With r²SCAN+U, we obtain for Fe₁₅Ge₈O₃₆ (space group P1̄) an E_above_hull of 19 meV per atom and a mass density of 5.00 g/cm³.
Calculations on BiC3N3H6S6 (space group P-1) with r²SCAN+rVV10 yield an E_above_hull of 88 meV per atom, a cohesive energy of 3.97 eV/atom, a mass density of 2.81 g/cm³ and a formation energy with SOC of -0.134 eV/atom.
Calculations on Zn₄BeS₅ (space group I4̄m2) with r2SCAN yield an E_above_hull of 22 meV per atom, a cohesive energy of 3.45 eV/atom and a mass density of 3.87 g/cm³.
With r2SCAN, we obtain for LuAcS3 (space group Cmcm) an E_above_hull of 16 meV per atom, a cohesive energy of 5.81 eV/atom, a mass density of 6.67 g/cm³ and a formation energy with SOC of -2.460 eV/atom.
Calculations on BaAg₂CrS₄ (space group I4̄2m) with r2SCAN yield an E_above_hull of 76 meV per atom, a cohesive energy of 3.83 eV/atom and a mass density of 4.74 g/cm³.
Calculations on Eu₂GeS₄ (space group P2₁/m) with r2SCAN yield an E_above_hull of 7 meV per atom, a cohesive energy of 4.45 eV/atom and a mass density of 4.91 g/cm³. Experimentally, it has a density of 4.8 g/cm³ (Sr2GeS4 type, X-ray density).
With r²SCAN+U, we obtain for Na2VCl4 (space group Cmmm) an E_above_hull of 2 meV per atom and a mass density of 2.37 g/cm³.
Calculations on Li₂PdH₄ (space group I4/mmm) with r2SCAN yield an E_above_hull of 13 meV per atom, a cohesive energy of 2.71 eV/atom and a mass density of 3.14 g/cm³.